{"formula": "Sc8MgHf2", "sg": "C2/m", "xc": "DFT-r2SCAN", "E_hull [meV per atom]": 70, "crystal binding energy relative to isolated atoms [eV/atom]": 4.18, "density of states at the Fermi energy [per eV per atom]": 1.03, "bare linear specific-heat coefficient γb [mJ/(mol K²)]": 26.6, "density ρ [g/cc]": 4.61, "formation energy per atom including spin-orbit coupling [eV/atom]": 0.058}